Crystal; Space group; Functional; Volumetric elastic modulus [GPa]
Ba3MnO5; I4/mcm; r2SCAN+U; 79
Bi3IrO7; Cmcm; r2SCAN; 150